DFT results

Formula  Symmetry  System  Method  Result
Ba5Bi2O10  #9  conduction electrons  HSE06 + SOC  Seebeck coefficient at 300 K and a carrier concentration of 1e+18 cm⁻³ -435 uV/K; Seebeck coefficient at 300 K and a carrier concentration of 1e+19 cm⁻³ -241 uV/K; Seebeck coefficient at 300 K and a carrier concentration of 1e+20 cm⁻³ -78 uV/K
KSb3O4Br2  Amm2  -  r²SCAN shifted to the HSE06 gap  RI at 589 nm (along a) 2.42; refractive index along the b axis at 589 nm 2.43; refractive index along the c axis at 589 nm 2.25
K3Pt2O4  Cmcm  -  r²SCAN  Pt–O nearest-neighbor distance 2.00 Å; K–O nearest-neighbor distance 2.65 Å
Rb3Rh2Br9  P63/mmc  -  r²SCAN+rVV10  Rh–Br nearest-neighbor distance 2.45 Å; Rb–Br nearest-neighbor distance 3.55 Å
Ba2Ca6Pt  Fm-3m  -  r²SCAN  Ba-5d N(E_F) per eV per Ba atom 1.22; Ca-3d N(E_F) per eV per Ca atom 0.42; Pt-5d N(E_F) per eV per Pt atom 0.033
LaYO3  #11  T = 600 K  r²SCAN  median phonon MFP for thermal transport 25 nm; median phonon group velocity (heat-carrying modes) 2.9 km s⁻¹; median relaxation time of heat-carrying phonons 7.8 ps
Ru2VO7  #62  -  r²SCAN+rVV10  total magnetic moment per atom 0.00 Bohr magnetons per atom
Sc6Rh7Al16  #225  -  PBEsol+DMFT at 600 K with a fixed double counting  magnetic-ion share of the DMFT DOS at the gap edge where that share is smaller (0 if gapless or if a wide band sets the gap) 0.00 %
MgPb3SnSe5  #160  -  HSE06  theoretical band gap 0.50 eV
La6PtAu5  #71  -  r²SCAN  density of electronic states at ε_F 0.79 per eV per atom
CuScS2  #12  -  r²SCAN  mean atoms-in-molecules (AIM) basin volume for Cu 12.9 Å^3; mean atoms-in-molecules (AIM) basin volume for Sc 10.0 Å^3; mean atoms-in-molecules (AIM) basin volume for S 24.8 Å^3
Y6C2Se2S  #12  -  r²SCAN  Y-4d N(E_F) per eV per Y atom 0.47; C-2p N(E_F) per eV per C atom 0.076; Se-4p N(E_F) per eV per Se atom 0.053; S-3p N(E_F) per eV per S atom 0.036
CaAlSnH  #156  -  PBEsol  E_form -0.41 eV per atom
Sc6O2N  #148  -  HSE06  magnitude of the largest Sc magnetic moment within atomic spheres 0.15 Bohr magnetons
Mg6ZnCoO8  #123  -  HSE06  magnitude of the largest Co magnetic moment within atomic spheres 2.59 Bohr magnetons
hexagonal MnNiGe  P63/mmc  -  r²SCAN  E_form -0.29 eV per atom